{"formula": "Sn2SbSe3", "sg": "Immm", "xc": "r²SCAN+rVV10", "ε′(633 nm)": 1.1, "absorptive part ε_2 of the complex permittivity for 633 nm light": 45}
{"formula": "Co2FeSi", "sg": "P4/mmm", "xc": "r2SCAN", "ε′(633 nm)": 15, "absorptive part ε_2 of the complex permittivity for 633 nm light": 22}
{"formula": "Ca4AgIn12", "sg": "Im-3m", "xc": "r2SCAN", "ε′(633 nm)": -23, "absorptive part ε_2 of the complex permittivity for 633 nm light": 18}
{"formula": "Sc5Pd4Ge6", "sg": "Immm", "xc": "r2SCAN", "ε′(633 nm)": 8.9, "absorptive part ε_2 of the complex permittivity for 633 nm light": 23}
{"formula": "Sc6N5", "sg": "C2/m", "xc": "r2SCAN", "ε′(633 nm)": 3.3, "absorptive part ε_2 of the complex permittivity for 633 nm light": 4.7}
{"formula": "Mg5In2Sn2", "sg": "C2/m", "xc": "r2SCAN", "ε′(633 nm)": -17, "absorptive part ε_2 of the complex permittivity for 633 nm light": 30}
{"formula": "ScPd2In4", "sg": "P4/mmm", "xc": "r2SCAN", "ε′(633 nm)": -3.2, "absorptive part ε_2 of the complex permittivity for 633 nm light": 17}
{"formula": "SrCa3Mg8", "sg": "R3m", "xc": "r2SCAN", "ε′(633 nm)": -15, "absorptive part ε_2 of the complex permittivity for 633 nm light": 5.0}